Compound	Symmetry	Case	Functional	Mean atomic volume [Å³/atom]
Cs3SO4H	No. 215	+2% [111] uniaxial strain	r2SCAN+rVV10	23
Cs2KCo3Se6	C2/m	-	hybrid DFT (HSE06)	23
Mn2AuSe4	No. 227	-	DFT (r2SCAN)	22
Ti3As4	Pnma	-	r2SCAN+SOC	18